At the PBEsol level, Nb₆ON₅ (space group I4/mmm) shows a unit cell volume of 299.2 Å³, a number of formula units Z of 2 and a volume per atom of 12.46 Å³.
According to r2SCAN, SrTa₂Ir₂ (space group I4/mmm) has a unit cell volume (Z = 2) of 213.0 Å³.
At the rVV10 level, SnZnSeTe (space group Pm) shows a unit cell volume (Z = 1) of 123.0 Å³.
At the PBEsol level, CuBiNF (space group P3m1) shows a unit cell volume of 66.64 Å³ and a number of atoms in the cell of 4.